## Gd2ZnO4 (C2/m, No. 12), (1 0 0) slab, O-terminated, with O and Gd beneath
r²SCAN results
surface energy σ: 0.7 J/m²